{"formula": "HfTa5C6", "sg": "C2/m", "xc": "DFT-r2SCAN", "energy above hull (E_hull) [meV atom⁻¹]": 0.0, "cohesive energy (E_coh) [eV per atom]": 8.42, "D(E_F) [per eV per atom]": 0.29, "band value of the electronic specific heat coefficient [mJ/(mol K²)]": 8.3, "crystal density [g/cm3]": 14.15, "SOC-corrected formation energy [eV per atom]": -0.764}
{"formula": "VMo5", "sg": "Cmmm", "xc": "PBEsol+DMFT", "electronic heat capacity coefficient [mJ/(mol K²)]": 8.826}
{"formula": "La3IrPd", "sg": "C2/m", "xc": "DFT-r2SCAN", "energy above hull (E_hull) [meV atom⁻¹]": 50, "cohesive energy (E_coh) [eV per atom]": 5.30, "D(E_F) [per eV per atom]": 0.79, "band value of the electronic specific heat coefficient [mJ/(mol K²)]": 9.35, "crystal density [g/cm3]": 7.65, "SOC-corrected formation energy [eV per atom]": -0.681}
{"formula": "Mg3Ag2Ga9", "sg": "Immm", "xc": "DFT-r2SCAN", "energy above hull (E_hull) [meV atom⁻¹]": 46, "cohesive energy (E_coh) [eV per atom]": 2.66, "D(E_F) [per eV per atom]": 0.29, "band value of the electronic specific heat coefficient [mJ/(mol K²)]": 9.5, "crystal density [g/cm3]": 6.02}
{"formula": "BaPd2Bi", "sg": "Pmmn", "xc": "r²SCAN+rVV10", "energy above hull (E_hull) [meV atom⁻¹]": 19, "cohesive energy (E_coh) [eV per atom]": 4.08, "D(E_F) [per eV per atom]": 0.45, "band value of the electronic specific heat coefficient [mJ/(mol K²)]": 4.28, "crystal density [g/cm3]": 8.84, "SOC-corrected formation energy [eV per atom]": -0.637}
{"formula": "AcH2", "sg": "Fm-3m", "xc": "DFT-r2SCAN", "energy above hull (E_hull) [meV atom⁻¹]": 0.0, "cohesive energy (E_coh) [eV per atom]": 3.42, "D(E_F) [per eV per atom]": 0.29, "band value of the electronic specific heat coefficient [mJ/(mol K²)]": 2.04, "crystal density [g/cm3]": 7.34, "SOC-corrected formation energy [eV per atom]": -0.687, "observed": "density = 8.35 g/cm³ (298 K)"}
{"formula": "Ba2MoO4", "sg": "Immm", "xc": "r²SCAN+U", "energy above hull (E_hull) [meV atom⁻¹]": 14, "D(E_F) [per eV per atom]": 0.11, "band value of the electronic specific heat coefficient [mJ/(mol K²)]": 1.82, "crystal density [g/cm3]": 6.52}
{"formula": "Y3AgGa3Ge2", "sg": "P-62m", "xc": "DFT-r2SCAN", "energy above hull (E_hull) [meV atom⁻¹]": 80, "cohesive energy (E_coh) [eV per atom]": 4.17, "D(E_F) [per eV per atom]": 0.38, "band value of the electronic specific heat coefficient [mJ/(mol K²)]": 8.01, "crystal density [g/cm3]": 6.59}
{"formula": "Ba2CuWO6", "sg": "I4/mmm", "xc": "DFT-r2SCAN", "phonon entropy at 50 K [J/(mol K)]": 21, "phonon entropy at 100 K [J/(mol K)]": 72, "phonon entropy at 200 K [J/(mol K)]": 168, "phonon entropy at 298 K [J/(mol K)]": 242, "phonon entropy at 600 K [J/(mol K)]": 397, "phonon entropy at 1000 K [J/(mol K)]": 520}
{"formula": "α-MnO(OH)", "xc": "r²SCAN+U", "phonon entropy at 50 K [J/(mol K)]": 2.0, "phonon entropy at 100 K [J/(mol K)]": 9.6, "phonon entropy at 200 K [J/(mol K)]": 31.2, "phonon entropy at 298 K [J/(mol K)]": 52.0, "phonon entropy at 600 K [J/(mol K)]": 101.2, "phonon entropy at 1000 K [J/(mol K)]": 144.4}
{"formula": "Sc2FeAgC", "sg": "P4/mmm", "xc": "DFT-r2SCAN", "energy above hull (E_hull) [meV atom⁻¹]": 29, "cohesive energy (E_coh) [eV per atom]": 5.02, "D(E_F) [per eV per atom]": 0.34, "band value of the electronic specific heat coefficient [mJ/(mol K²)]": 4.00, "crystal density [g/cm3]": 5.61}
{"formula": "YMg3Ru", "sg": "P21/m", "xc": "DFT-r2SCAN", "energy above hull (E_hull) [meV atom⁻¹]": 39, "cohesive energy (E_coh) [eV per atom]": 3.24, "D(E_F) [per eV per atom]": 0.59, "band value of the electronic specific heat coefficient [mJ/(mol K²)]": 6.90, "crystal density [g/cm3]": 3.98}
{"formula": "K2PaUTe4", "sg": "P2/m", "xc": "r²SCAN+rVV10", "energy above hull (E_hull) [meV atom⁻¹]": 9, "cohesive energy (E_coh) [eV per atom]": 4.29, "D(E_F) [per eV per atom]": 0.29, "band value of the electronic specific heat coefficient [mJ/(mol K²)]": 5.44, "crystal density [g/cm3]": 6.14, "SOC-corrected formation energy [eV per atom]": -1.176}
{"formula": "PdPtBr6", "sg": "R-3", "case": "on the lattice of NiPtBr6", "xc": "PBEsol+DMFT", "electronic heat capacity coefficient [mJ/(mol K²)]": 23.848}
{"formula": "Sc2Pt2Zn3", "sg": "C2/m", "xc": "DFT-r2SCAN", "energy above hull (E_hull) [meV atom⁻¹]": 32, "cohesive energy (E_coh) [eV per atom]": 4.25, "D(E_F) [per eV per atom]": 0.49, "band value of the electronic specific heat coefficient [mJ/(mol K²)]": 8.12, "crystal density [g/cm3]": 9.51, "SOC-corrected formation energy [eV per atom]": -0.839}
{"formula": "(SiO2)0.828(K2O)0.075(MgO)0.097 glass", "xc": "r²SCAN+rVV10", "remark": "a learned potential made the glass; the cells have voids", "phonon entropy S_ph (T = 300 K) [k_B per atom]": 1.91, "phonon zero-point energy [meV atom⁻¹]": 97.1}
{"formula": "hcp Fe", "case": "-1.5% biaxial strain in the (11-20) plane", "xc": "PBEsol+DMFT", "electronic heat capacity coefficient [mJ/(mol K²)]": 4.035, "observed": "unstrained Fe (bcc, Im-3m): Sommerfeld coefficient = 5 mJ/(mol K²)"}
{"formula": "LiInMo2O8", "sg": "C2/c", "xc": "DFT-r2SCAN", "phonon entropy at 50 K [J/(mol K)]": 12, "phonon entropy at 100 K [J/(mol K)]": 49, "phonon entropy at 200 K [J/(mol K)]": 140, "phonon entropy at 298 K [J/(mol K)]": 220, "phonon entropy at 600 K [J/(mol K)]": 395, "phonon entropy at 1000 K [J/(mol K)]": 540}
{"formula": "TaMoSSe3", "sg": "P3m1", "xc": "PBEsol+DMFT", "electronic heat capacity coefficient [mJ/(mol K²)]": 7.278}
{"formula": "hexagonal-diamond Ge", "sg": "P63/mmc", "xc": "DFT-r2SCAN", "phonon entropy at 50 K [J/(mol K)]": 3.2, "phonon entropy at 100 K [J/(mol K)]": 10.0, "phonon entropy at 200 K [J/(mol K)]": 22.4, "phonon entropy at 298 K [J/(mol K)]": 31.2, "phonon entropy at 600 K [J/(mol K)]": 47.9, "phonon entropy at 1000 K [J/(mol K)]": 60.5, "observed": "Ge (phase not stated): standard entropy = 7.432 cal/(mol K) (298 K, crystalline)"}
{"formula": "La3RuAg", "sg": "P-1", "xc": "DFT-r2SCAN", "energy above hull (E_hull) [meV atom⁻¹]": 39, "cohesive energy (E_coh) [eV per atom]": 4.47, "D(E_F) [per eV per atom]": 0.76, "band value of the electronic specific heat coefficient [mJ/(mol K²)]": 8.95, "crystal density [g/cm3]": 7.10}
{"formula": "NaPu4Br10", "sg": "I4/m", "xc": "r²SCAN+rVV10", "energy above hull (E_hull) [meV atom⁻¹]": 4, "cohesive energy (E_coh) [eV per atom]": 3.92, "D(E_F) [per eV per atom]": 0.95, "band value of the electronic specific heat coefficient [mJ/(mol K²)]": 33.6, "crystal density [g/cm3]": 6.43, "SOC-corrected formation energy [eV per atom]": -1.787}
{"formula": "CaPt2Si", "sg": "P6222", "xc": "DFT-r2SCAN", "energy above hull (E_hull) [meV atom⁻¹]": 12, "cohesive energy (E_coh) [eV per atom]": 5.60, "D(E_F) [per eV per atom]": 0.38, "band value of the electronic specific heat coefficient [mJ/(mol K²)]": 3.56, "crystal density [g/cm3]": 9.86, "SOC-corrected formation energy [eV per atom]": -1.043}
{"formula": "NiO2F", "sg": "C2221", "xc": "PBEsol+DMFT", "electronic heat capacity coefficient [mJ/(mol K²)]": 30.576}